Simulation summary

Task: estimate the r²SCANh result for MgCdZn2Si3As6S [P1].
Answer: total spin moment 0.00 μB per formula unit

Task: estimate the r²SCAN result for GaAuSrSe3 [P4cc, No. 103].
Answer: total spin moment 0.00 μB per formula unit